Computed values

- Ti2ScLi3S6 (P-1): DFT-r2SCAN volume of the conventional unit cell 403.4 Å³, number of formula units Z 2
- Rh3W (P63/mmc): MACE-MPA-0 (machine-learned potential) unit-cell volume (Z = 2) 115.2 Å³
- Pd3Mo (I4/mmm): MACE-MPA-0 (machine-learned potential) unit-cell volume 122.3 Å³, number of atoms in the cell 8
- AuRhFe2 (C2/m): PET-OMat-S (machine-learned potential) unit-cell volume (Z = 2) 112.9 Å³, volume per atom 14.11 Å³
- AlB2As2Sb (Imm2): DFT (LDA) cell volume V 210.5 Å³, number of atoms in the cell 12, volume per atom 17.54 Å³
- Zn2AgAu2Sr (P-3m1): SevenNet-l3i5 (machine-learned potential) cell volume 128.2 Å³, number of formula units Z 1, volume per atom 21.36 Å³
- NiY4Ge8 (Pmm2): DFT-r2SCAN cell volume V (Z = 1) 263.2 Å³
- NbTaN (P31m): PET-MAD-S 1.6 (machine-learned potential) cell volume (Z = 3) 120.8 Å³, volume per atom 13.43 Å³
- WRb2O2F4 (C2/m): r2SCAN0+SOC volume of the unit cell (18 atoms) 297.6 Å³
- AlCu2Ir (F-43m): r2SCAN+rVV10 volume of the unit cell 202.2 Å³, number of atoms in the cell 16
- Ba3Y4O9 (R32): DFT-r2SCAN unit cell volume (hexagonal axes, 48 atoms) 818.9 Å³
- InZnAsSe3 (Pmn21): r2SCAN+rVV10 conventional cell volume (24 atoms) 638.4 Å³, volume per atom 26.60 Å³
- Zr4N (Cmmm): DFT-r2SCAN volume of the conventional unit cell 196.0 Å³, number of formula units Z 2
- ZrSiO4 (F-43m): PW91 volume of the unit cell 568.2 Å³, number of formula units Z 4
- Ag5Hf (P4/mmm): MACE-MPA-0 (machine-learned potential) conventional cell volume (Z = 1) 112.1 Å³
- Au2RhTa (P4/mmm): PET-OMAD-S (machine-learned potential) (remark: doubtful: it relaxed to a cell whose proportions differ from the given one's by over 8%) unit cell volume 63.90 Å³, number of formula units Z 1
- Sc2ZrS (C2/m): MACE-MPA-0 (machine-learned potential) volume of the unit cell (8 atoms) 174.1 Å³
- NbLaBa2O6 (R-3): DFT-r2SCAN cell volume V (hexagonal axes) 485.9 Å³, number of formula units Z 3
- LiSrIn3P4 (P-43m): DFT-PBEsol cell volume V (9 atoms) 232.5 Å³, volume per atom 25.83 Å³
- Al2CoPt3Pd3 (Cm): PET-OMat-S (machine-learned potential) conventional cell volume (18 atoms) 261.6 Å³, volume per atom 14.54 Å³
- IrEuGe3 (I4mm): r2SCAN0 unit cell volume (Z = 2) 196.1 Å³
- ZnHg2Cd2S5 (Cm): vdW-DF2 volume of the unit cell 544.6 Å³, number of formula units Z 2, volume per atom 27.23 Å³
- AgKPo (P4/nmm): rSCAN volume of the conventional unit cell (6 atoms) 197.3 Å³, volume per atom 32.89 Å³
- GaTiNi2 (P63/mmc): DFT-r2SCAN conventional cell volume (8 atoms) 104.1 Å³, volume per atom 13.01 Å³